Simulation summary

At the BEEF-vdW level, breithauptite (NiSb) shows a unit cell volume (Z = 2) of 71.53 Å³.
According to r2SCAN meta-GGA, SrSiF$_{6}$ (Fm$\bar{3}$m, no. 225) has a volume of the unit cell of 551.0 Å³ and a number of formula units Z of 4.
At the r2SCAN meta-GGA level, KInTe2 (I-42d) shows a unit-cell volume (Z = 4) of 651.7 Å³.
At the SCAN+rVV10 level, VSn$_{2}$Se$_{4}$Te$_{2}$ (C2/m, no. 12) (remark: not the ground state) shows a cell volume V of 458.0 Å³, a number of formula units Z of 2 and a volume per atom of 25.45 Å³.
According to optB88-vdW, ordered Hf$_{0.75}$Zr$_{0.25}$N (P4/mmm, no. 123) has a cell volume V (8 atoms) of 94.15 Å³.
According to DFT (PBE), PbCuF$_{6}$ (P$\bar{1}$, no. 2) has a conventional cell volume of 125.4 Å³, a number of atoms in the cell of 8 and a volume per atom of 15.68 Å³.
According to DFT (PBE), CSi$_{2}$ (C2/m, no. 12) has a unit cell volume of 160.8 Å³ and a number of atoms in the cell of 12.
At the DFT (PBE) level, YNbO$_{4}$ (Cmmm, no. 65) shows a volume of the conventional unit cell of 161.6 Å³ and a number of formula units Z of 2.
At the r²SCAN+U level, NiZrCl6 (R-3) shows a unit cell volume (hexagonal axes, 24 atoms) of 557.0 Å³ and a volume per atom of 23.21 Å³.
At the rVV10 level, Ru2RhCo4Ni (P4/mmm) (remark: doubtful) shows a volume of the conventional unit cell of 97.63 Å³ and a number of formula units Z of 1.
At the DFT (PBEsol) level, Fe$_{6}$Ga$_{2}$N (P4/mmm, no. 123) shows a unit cell volume (9 atoms) of 96.70 Å³.
According to DFT (PBEsol), Ca$_{2}$InN (Cmcm, no. 63) has a volume of the conventional unit cell of 341.4 Å³ and a number of formula units Z of 4.
According to DFT-LDA, chalcopyrite AgGaSe2 (I-42d) has a unit-cell volume of 380.4 Å³ and a number of atoms in the cell of 16.
According to HSE06 hybrid DFT, BaSnV2O8 (P-3m1) has a volume of the unit cell of 196.4 Å³, a number of formula units Z of 1 and a volume per atom of 16.36 Å³.
According to r2SCAN meta-GGA, LaScN2 (R3m, no. 160) has a conventional cell volume (hexagonal axes, 48 atoms) of 709.9 Å³ and a volume per atom of 14.79 Å³.
At the r²SCAN+D3(BJ) level, ordered InSe$_{0.75}$S$_{0.25}$ (P3m1, no. 156) shows a conventional cell volume of 230.8 Å³, a number of atoms in the cell of 8 and a volume per atom of 28.85 Å³.
At the r2SCAN meta-GGA level, stannite Cu$_{2}$CdSnSe$_{4}$ (I$\bar{4}$2m, no. 121) shows a conventional cell volume of 392.5 Å³, a number of atoms in the cell of 16 and a volume per atom of 24.53 Å³.
At the r2SCAN meta-GGA level, MgTaPd6 (P4/mmm) shows a volume of the unit cell (Z = 1) of 121.5 Å³.
According to r2SCAN meta-GGA, Sc$_{3}$InAlN$_{5}$ (Cm, no. 8) has a volume of the unit cell of 222.1 Å³, a number of formula units Z of 2 and a volume per atom of 11.10 Å³.
According to r²SCAN+rVV10, K$_{2}$MoS$_{4}$ (Pnma, no. 62) has a unit-cell volume (Z = 4) of 764.1 Å³.
According to HSE12s, TiNbV$_{4}$ (F$\bar{4}$3m, no. 216) has a conventional cell volume (24 atoms) of 349.0 Å³.
At the r²SCAN+SOC level, CsNa2SbSe4 (I-42m) shows a volume of the conventional unit cell (Z = 2) of 543.2 Å³.
According to PBE+D3(BJ), In3AlSb3As (Pm) has a cell volume of 253.2 Å³ and a number of formula units Z of 1.
According to GFN1-xTB (tight binding), hcp Sn has a unit cell volume (2 atoms) of 40.11 Å³.